Calculated properties

r2SCAN+U run on rhombohedral La₂NiMnO₆ in R3̄ finished: oxygen electric field gradient (Vzz) = 7.19 ×10²¹ V/m², asymmetry parameter η of the O EFG tensor = 0.13, magnitude of the O quadrupole coupling constant = 4.45 MHz, maximum oxygen nuclear quadrupole resonance (NQR) frequency = 1.33 MHz